Computed values

Sr2Pd3As3 [Immm] by DFT-r2SCAN => unit cell volume (Z = 4) 676.2 Å³
Eu2AlTaO6 [I4/m] by DFT-PBE => volume of the unit cell 239.8 Å³, number of atoms in the cell 20
CdPd5Zn2 [I4/mmm] by DFT-PBEsol => cell volume V (16 atoms) 236.1 Å³, volume per atom 14.75 Å³
PtTe3 [P4/mmm] by MS-PBEl => unit cell volume (4 atoms) 101.1 Å³, volume per atom 25.27 Å³
Nb2O5 (niobium(V) oxide) [P21/m] by optB88-vdW => unit cell volume 178.6 Å³, number of atoms in the cell 14
Mn5Ti(PO4)6 [P1] by r2SCAN+U => unit-cell volume 438.1 Å³, number of atoms in the cell 36, volume per atom 12.17 Å³
C6N4 [Pm-3m] by rVV10 => unit-cell volume (20 atoms) 133.1 Å³
antiperovskite Ti3InC by DFT-PBEsol => unit cell volume (Z = 1) 73.99 Å³
Zn6S5Se [P3m1] by DFT-PBEsol => cell volume V 237.1 Å³, number of formula units Z 1
RuTl2 [I41/amd] by DFT-PBE => unit cell volume (Z = 4) 304.2 Å³
Ti2TaB6 [P6/mmm] by DFT-r2SCAN => conventional cell volume (9 atoms) 78.39 Å³
VNbC2 [P-6m2] by DFT-PBE => unit-cell volume (Z = 1) 42.00 Å³
Ti2CBi [Pmmn] by r2SCAN+rVV10 => unit cell volume (Z = 2) 140.7 Å³
HfZrS3Se [Pm] by HSE06+D3(BJ) => volume of the conventional unit cell (6 atoms) 130.8 Å³
rocksalt lanthanum monoselenide by DFT-PBEsol => unit cell volume (8 atoms) 218.2 Å³
GaTi2TaO8 [P21/m] by r2SCANh => volume of the unit cell 253.7 Å³, number of formula units Z 2
In3P2 [P-4m2] by r2SCAN+rVV10 => unit cell volume (Z = 16) 2054 Å³, volume per atom 25.68 Å³
Ta2Zr2CN [P3m1] by DFT-PBEsol => volume of the unit cell 88.10 Å³, number of atoms in the cell 6, volume per atom 14.68 Å³
NaAlPo2 [I4/mcm] by r2SCAN+rVV10 => unit cell volume 495.2 Å³, number of formula units Z 4
AgAuZnSiSe4 [I-4] by WC => cell volume V 377.6 Å³, number of formula units Z 2, volume per atom 23.60 Å³
Bi4Cu3V2O14 [P-1] by r2SCAN+U => conventional cell volume 309.6 Å³, number of atoms in the cell 23
Ba2Au3 [R-3m] by DFT-r2SCAN => unit cell volume (hexagonal axes) 481.1 Å³, number of atoms in the cell 15
YVO4 (yttrium orthovanadate) [Cmcm] by DFT (LDA) => conventional cell volume 338.7 Å³, number of atoms in the cell 24, volume per atom 14.11 Å³
Sn6Si3C [I-4m2] by DFT-r2SCAN => unit-cell volume (20 atoms) 522.4 Å³